Calculated properties

Li2Mg8Ni (space group C2/m) was studied in r2SCAN meta-GGA, where its plasma frequency equals 5.68 eV, its r.m.s. Fermi speed equals 8.45 ×10⁵ m/s, its figure of merit ρ0λ equals 13.5 ×10⁻¹⁶ Ω m², its minimum plasma energy ħω_p equals 5.38 eV, its highest plasma frequency ωp in any direction equals 6.19 eV and its ρ0λ along the best axis equals 11.8 ×10⁻¹⁶ Ω m².